r²SCAN run on tetragonal Nb4VMn5 (space group P4/mmm) finished: cohesive energy = 4.66 eV per atom, electronic density of states at the Fermi level N(EF) = 0.58 per eV per atom, bare linear specific-heat coefficient γb = 13.8 mJ/(mol K²), ρ_calc = 8.08 g/cc
r²SCAN run on rhombohedral Y3Pd2Al7 (space group R-3m) finished: E_hull = 0.0 meV atom⁻¹, cohesive energy = 4.56 eV per atom, electronic density of states at the Fermi level N(EF) = 0.44 per eV per atom, bare linear specific-heat coefficient γb = 12.5 mJ/(mol K²), ρ_calc = 4.92 g/cc
PBEsol+DMFT run on VCo3Pd2 (space group C2/m) finished: γel = 42.822 mJ/(mol K²)
r²SCAN run on V3Cr (space group R-3m) finished: E_hull = 13 meV atom⁻¹, cohesive energy = 4.36 eV per atom, electronic density of states at the Fermi level N(EF) = 0.81 per eV per atom, bare linear specific-heat coefficient γb = 7.64 mJ/(mol K²), ρ_calc = 6.52 g/cc